Calculated properties

| crystal | symmetry | theory | result |
|---|---|---|---|
| Sr4BiSbBr2 | P21/m | PET-OMat-S (machine-learned potential) | conventional cell volume 614.5 Å³; number of formula units Z 2; volume per atom 38.41 Å³ |
| LaHgPO | P4/nmm | DFT (r2SCAN) | volume of the conventional unit cell (Z = 2) 159.9 Å³ |
| LaAgMgAl$_4$ | #123 | PET-OMAD-S (machine-learned potential) | unit cell volume (7 atoms) 144.3 Å³; volume per atom 20.62 Å³ |
| MgRuGe | #62 | DFT (r2SCAN) | cell volume 195.2 Å³; number of atoms in the cell 12 |